Q: What does DFT-r2SCAN give for the (10-13) face of AlB2-type MgB2?
A: The surface energy γ is 2.0 J m⁻².